Crystal & Space group & expt. & Method & Remark & Result \\
\hline
amorphous Ge35Sb8Se57 & - & - & r2SCAN+rVV10 & a learned potential made the glass & mass density ρm 4.65 g cm⁻³ \\
cubic intermetallic MnCo7 & Fm-3m, #225 & - & DFT (r2SCAN) & - & crystallographic density Dx 8.70 g cm⁻³; cohesive energy 4.51 eV per atom; density of states at the Fermi level 0.69 per eV per atom \\
rhombohedral Sc2GeSnO6 & R3, #146 & - & DFT (r2SCAN) & - & crystallographic density Dx 5.018 g cm⁻³; mean nearest-neighbour (NN) spacing 2.070 Å; lattice constant a 5.410 Å; unit-cell parameter c 14.77 Å; average nearest-neighbor distance at the 6-coordinate Ge site 2.402 Å \\
a-Mg0.31Al0.3Si0.26B0.13O1.475 & - & - & r2SCAN+rVV10 & a learned potential made the glass & dens. 2.720 g cm⁻³; Young's modulus 95.551 GPa; average cation coordination number 4.248; average bond distance 1.804 Å; energy of formation from the elements -2.991 eV per atom \\
Mg–Zn metallic glass (70 at.% Mg and 30 at.% Zn) & - & - & DFT (r2SCAN) & a learned potential made the glass; some cells are partly ordered & mass density ρm 3.06 g cm⁻³ \\
monoclinic intermetallic Tb2ErTm3 & C2/c, #15 & - & DFT (r2SCAN) & - & crystallographic density Dx 8.84 g cm⁻³ \\
tetragonal cesium lead fluoride CsPbF3 & P4mm, #99 & CsPbF3 (Pm-3m): density = 6 g/cm³ & r2SCAN+rVV10 & - & crystallographic density Dx 6.03 g cm⁻³; energy relative to the most stable decomposition products 16 meV/atom; cohesive energy 4.04 eV per atom \\